r²SCAN gives CoRh₇ [#225] an energy above hull of 21 meV/atom, a cohesive energy of 5.34 eV/atom, a states at Fermi level of 1.07 per eV per atom, an unenhanced Sommerfeld coefficient of 20.16 mJ/(mol K²) and a density of 11.97 g/cm³.

r²SCAN predicts that SrCuS₂ [#63] has an energy above hull of 66 meV/atom, a cohesive energy of 4.21 eV/atom, a states at Fermi level of 0.14 per eV per atom, an unenhanced Sommerfeld coefficient of 1.32 mJ/(mol K²) and a density of 3.88 g/cm³.

r²SCAN+U+rVV10 predicts that Mn₃InI₈ [#166] has an energy above hull of 34 meV/atom, a states at Fermi level of 0.23 per eV per atom, an unenhanced Sommerfeld coefficient of 6.5 mJ/(mol K²), a density of 5.10 g/cm³ and a formation energy with spin-orbit coupling of -0.733 eV/atom.

r²SCAN predicts that ScZr₃O [#221] has an energy above hull of 147 meV/atom, a cohesive energy of 5.94 eV/atom, a states at Fermi level of 1.02 per eV per atom, an unenhanced Sommerfeld coefficient of 12.05 mJ/(mol K²) and a density of 5.90 g/cm³.

r²SCAN predicts that FeCoNiZn [#216] has an energy above hull of 78 meV/atom, a cohesive energy of 4.04 eV/atom, a states at Fermi level of 0.19 per eV per atom, an unenhanced Sommerfeld coefficient of 1.80 mJ/(mol K²) and a density of 8.64 g/cm³.

r²SCAN+rVV10 gives La₆SiAs₂S₃ [#12] an energy above hull of 16 meV/atom, a cohesive energy of 5.79 eV/atom, a states at Fermi level of 0.32 per eV per atom, an unenhanced Sommerfeld coefficient of 9.1 mJ/(mol K²) and a density of 5.55 g/cm³.

r²SCAN predicts that MgZrIrPt [#119] has an energy above hull of 30 meV/atom, a cohesive energy of 5.97 eV/atom, a states at Fermi level of 0.25 per eV per atom, an unenhanced Sommerfeld coefficient of 2.40 mJ/(mol K²), a density of 12.54 g/cm³ and a formation energy with spin-orbit coupling of -0.898 eV/atom.

r²SCAN predicts that Ca₂GeN [#63] has an energy above hull of 116 meV/atom, a cohesive energy of 3.99 eV/atom, a states at Fermi level of 0.22 per eV per atom, an unenhanced Sommerfeld coefficient of 2.08 mJ/(mol K²) and a density of 3.53 g/cm³.

r²SCAN predicts that Pd₄Ag₄Au [#139] has an energy above hull of 9 meV/atom, a cohesive energy of 3.56 eV/atom, a states at Fermi level of 0.34 per eV per atom, an unenhanced Sommerfeld coefficient of 7.29 mJ/(mol K²), a density of 12.03 g/cm³ and a formation energy with spin-orbit coupling of -0.087 eV/atom.

r²SCAN gives Zr4Pt2O [I4/mmm] an energy above hull of 87 meV/atom, a cohesive energy of 6.74 eV/atom, a states at Fermi level of 0.37 per eV per atom, an unenhanced Sommerfeld coefficient of 6.16 mJ/(mol K²), a density of 9.84 g/cm³ and a formation energy with spin-orbit coupling of -1.462 eV/atom.

r²SCAN predicts that Sr₆Pd₂PtN [#14] has an energy above hull of 87 meV/atom, a cohesive energy of 3.52 eV/atom, a states at Fermi level of 0.62 per eV per atom, an unenhanced Sommerfeld coefficient of 14.6 mJ/(mol K²), a density of 5.32 g/cm³ and a formation energy with spin-orbit coupling of -0.556 eV/atom.

r²SCAN+U gives CaEuCr₂O₆ [#31] an energy above hull of 21 meV/atom, a states at Fermi level of 0.41 per eV per atom, an unenhanced Sommerfeld coefficient of 9.7 mJ/(mol K²) and a density of 6.00 g/cm³.

r²SCAN predicts that La3Ni4Al7 [C2/m] has an energy above hull of 117 meV/atom, a cohesive energy of 4.48 eV/atom, a states at Fermi level of 0.49 per eV per atom, an unenhanced Sommerfeld coefficient of 16.1 mJ/(mol K²) and a density of 5.46 g/cm³.

r²SCAN gives La₃PtAg₂ [#65] an energy above hull of 44 meV/atom, a cohesive energy of 4.44 eV/atom, a states at Fermi level of 0.85 per eV per atom, an unenhanced Sommerfeld coefficient of 12.00 mJ/(mol K²), a density of 8.65 g/cm³ and a formation energy with spin-orbit coupling of -0.566 eV/atom.

r²SCAN predicts that LaIrIn₂ [#63] has an energy above hull of 0.0 meV/atom, a cohesive energy of 4.66 eV/atom, a states at Fermi level of 0.46 per eV per atom, an unenhanced Sommerfeld coefficient of 4.32 mJ/(mol K²), a density of 9.96 g/cm³ and a formation energy with spin-orbit coupling of -0.694 eV/atom.

r²SCAN predicts that BaMo6S8 [R-3] has an energy above hull of 0.0 meV/atom, a cohesive energy of 5.03 eV/atom, a states at Fermi level of 0.22 per eV per atom, an unenhanced Sommerfeld coefficient of 8.0 mJ/(mol K²) and a density of 5.34 g/cm³.

r²SCAN predicts that TaV₂WMo₅ [#36] has an energy above hull of 49 meV/atom, a cohesive energy of 6.03 eV/atom, a states at Fermi level of 0.50 per eV per atom, an unenhanced Sommerfeld coefficient of 10.53 mJ/(mol K²), a density of 11.39 g/cm³ and a formation energy with spin-orbit coupling of -0.092 eV/atom.

r²SCAN predicts that La₂TiAu₃Al₄ [#115] has an energy above hull of 58 meV/atom, a cohesive energy of 4.41 eV/atom, a states at Fermi level of 0.69 per eV per atom, an unenhanced Sommerfeld coefficient of 16.1 mJ/(mol K²), a density of 8.09 g/cm³ and a formation energy with spin-orbit coupling of -0.723 eV/atom.

r²SCAN gives La₂NiAl [#160] an energy above hull of 92 meV/atom, a cohesive energy of 4.34 eV/atom, a states at Fermi level of 1.02 per eV per atom, an unenhanced Sommerfeld coefficient of 9.60 mJ/(mol K²) and a density of 6.16 g/cm³.

r²SCAN gives TaVPt₆ [#123] an energy above hull of 27 meV/atom, a cohesive energy of 6.46 eV/atom, a states at Fermi level of 0.32 per eV per atom, an unenhanced Sommerfeld coefficient of 6.08 mJ/(mol K²), a density of 18.99 g/cm³ and a formation energy with spin-orbit coupling of -0.600 eV/atom.

r²SCAN predicts that Y8CoGa2 [C2/m] has an energy above hull of 73 meV/atom, a cohesive energy of 4.19 eV/atom, a states at Fermi level of 0.70 per eV per atom, an unenhanced Sommerfeld coefficient of 18.0 mJ/(mol K²) and a density of 5.14 g/cm³.

r²SCAN gives Y₃Mg₃Au₂Zn [#189] an energy above hull of 0.0 meV/atom, a cohesive energy of 3.47 eV/atom, a states at Fermi level of 0.68 per eV per atom, an unenhanced Sommerfeld coefficient of 14.31 mJ/(mol K²), a density of 6.52 g/cm³ and a formation energy with spin-orbit coupling of -0.622 eV/atom.

r²SCAN gives La₃CuIn₃ [#12] an energy above hull of 46 meV/atom, a cohesive energy of 3.80 eV/atom, a states at Fermi level of 0.66 per eV per atom, an unenhanced Sommerfeld coefficient of 10.92 mJ/(mol K²) and a density of 6.67 g/cm³.

r²SCAN predicts that Ba₆Au₂As [#58] has an energy above hull of 55 meV/atom, a cohesive energy of 3.14 eV/atom, a states at Fermi level of 0.82 per eV per atom, an unenhanced Sommerfeld coefficient of 17.37 mJ/(mol K²), a density of 4.78 g/cm³ and a formation energy with spin-orbit coupling of -0.697 eV/atom.